Simulation summary

TaNbAl6 [P4/mmm] / r²SCAN / density of states at the Fermi level: 0.14 per eV per atom